Simulation summary

AlBr6La (space group P-1) / PBEsol, at the ground state's structure / estimated energy of the trivalent cerium 5d state below the bottom of the conduction band: 0.93 eV
BaHCl3 (space group P21/c) / r2SCAN+U, at the ground state's structure / estimated energy of the trivalent cerium 5d state below the bottom of the conduction band: 2.43 eV